Calculated properties

Task: estimate the r2SCAN result for BiTlP2S6 (P2_1).
Answer: unit cell volume (20 atoms) 499.2 Å³

Task: estimate the PBEsol result for Li2LaNi (Cmcm).
Answer: unit cell volume 315.3 Å³ and number of formula units Z 4

Q: What does r2SCAN give for AuYF6 (P4/mmm)?
A: The unit cell volume is 277.9 Å³ and the number of atoms in the cell is 16.

Q: What does PBEsol give for Ru2YP2 (Fmmm)?
A: The unit cell volume is 305.0 Å³ and the number of atoms in the cell is 20.

Q: What does r2SCAN give for Y2MnGa3 (P63/mmc)?
A: The unit cell volume (12 atoms) is 232.8 Å³.

Q: What does r2SCAN give for Ge3WN4 (Pmc2_1)?
A: The unit cell volume (80 atoms) is 1014 Å³ and the volume per atom is 12.68 Å³.

Task: estimate the HSE06 result for Cs2Ag2HfSe3S (P1).
Answer: unit cell volume 290.5 Å³ and number of formula units Z 1

Q: What does EAM (force field) give for Au6Ag (C2/m)?
A: The unit cell volume is 236.4 Å³ and the number of atoms in the cell is 14.

Q: What does PBEsol give for MnSi2 (P4/mmm)?
A: The unit cell volume is 37.95 Å³, the number of formula units Z is 1 and the volume per atom is 12.65 Å³.

Q: What does PET-MAD-S 1.6 (machine-learned potential) give for CoTaTi (Fmmm)?
A: The unit cell volume is 357.0 Å³ and the number of formula units Z is 8.

Task: estimate the r2SCAN+SOC result for Al2Ru3W (P4/mmm).
Answer: unit cell volume (6 atoms) 82.90 Å³

Task: estimate the CHGNet 0.3.0 (machine-learned potential) result for NbMn2NiO6 (P1).
Answer: unit cell volume (10 atoms) 113.7 Å³ and volume per atom 11.37 Å³

Q: What does WC give for MnP-type palladium monosilicide?
A: The unit cell volume is 117.7 Å³ and the number of formula units Z is 4.

Task: estimate the RPBE result for alpha-BiLi.
Answer: unit cell volume (2 atoms) 49.80 Å³

Task: estimate the MACE-MPA-0+D3(BJ) (machine-learned potential) result for Nb3AgO8 (C2/c).
Answer: unit cell volume 612.7 Å³ and number of formula units Z 4

Task: estimate the PBEsol result for Au4NaKRb2Se2S2 (Imm2).
Answer: unit cell volume 691.6 Å³, number of atoms in the cell 24 and volume per atom 28.82 Å³